crystal & space group & method & result \\
\hline
Ba-Rh-Ga compound BaRhGa2 & Cmcm & r²SCAN & unit-cell volume 369.8 Å³; number of formula units Z 4 \\
2H-YCuO2 & P63/mmc & GGA-PBEsol & unit-cell volume 120.5 Å³; number of atoms in the cell 8 \\